At the r²SCAN+rVV10 level, orthorhombic RbErZnTe3 (space group Cmcm) shows a conventional cell volume (24 atoms) of 798.7 Å³.

At the r2SCAN meta-GGA level, trigonal Ti2N (space group P-3m1) shows a cell volume V (3 atoms) of 37.03 Å³.

According to N12-SX, L12 Cu3Ag has a cell volume V of 52.94 Å³ and a number of atoms in the cell of 4.

At the DFT (PBEsol) level, MgHgZn2Te4 (space group C2) shows a unit cell volume of 492.8 Å³ and a number of formula units Z of 2.

According to PET-OMat-S (machine-learned potential), monoclinic Rh2Ni2Cu3 (space group C2/m) has a volume of the conventional unit cell of 173.4 Å³ and a number of atoms in the cell of 14.

According to r²SCAN+D3(BJ)-ATM, trigonal ZnGa2SiO6 (space group P-3m1) has a unit cell volume (Z = 1) of 106.2 Å³ and a volume per atom of 10.62 Å³.

At the r2SCAN meta-GGA level, orthorhombic RbCr2OS2 (space group Pmma) shows a unit cell volume of 225.4 Å³, a number of formula units Z of 2 and a volume per atom of 18.78 Å³.

According to PET-OMAD-S (machine-learned potential), hexagonal K3P (space group P6_3/mmc) has a conventional cell volume (Z = 2) of 273.1 Å³ and a volume per atom of 34.14 Å³.